At the DFT-r2SCAN level, Ra2HoBiO6 (space group Fm-3m) (remark: 4f moments left out) shows a total magnetic moment per formula unit of 0.00 μB.
According to TM, CoCu (space group Pm-3m) (remark: another spin order may be lower) has a net moment per formula unit of 1.55 μB.
According to DFT-r2SCAN, CoMnN2 (space group R3m) has a total spin moment of 0.00 μB per formula unit.
According to DFT-r2SCAN, AcPtGeO6 (space group P312) has a magnetic moment of 1.00 μB/formula unit.
At the r2SCAN+rVV10 level, NbFe2 (space group Fd-3m) shows a total magnetic moment of 4.40 μB/formula unit.
At the DFT-r2SCAN level, Ta4SiP (space group P4/mcc) shows a total spin moment of 0.00 μB per formula unit.
According to optB86b-vdW, beta-GaO(OH) (space group Pmn21) has a magnetic moment per formula unit of 0.00 μB.
At the DFT (LDA) level, Pt4PdNi5 (space group P4/mmm) shows a magnetic moment of 4.35 μB per formula unit.
According to r2SCAN+U, Ag2CrO4 (space group I-42d) has a net magnetic moment of 0.00 μB/formula unit.
According to DFT-r2SCAN, Mn2Al2SiGe (space group Imma) (remark: another spin order may be lower) has a magnetic moment of 4.55 μB/formula unit.
According to DFT-r2SCAN, Rb3Sn4 (space group I-43m) has a net magnetic moment of 0.99 μB/formula unit.
According to r2SCAN+rVV10, Th3O5S (space group P-3m1) has a total magnetic moment of 0.00 μB/formula unit.